Calculated properties

orthorhombic Fe1 H4 Li1 (Cmmm) by DFT-PBE -> unit cell volume 91.87 Å³, number of formula units Z 2
triclinic C12H12F3NO3S (P1) by r²SCAN+rVV10 -> unit cell volume 299.2 Å³, number of formula units Z 1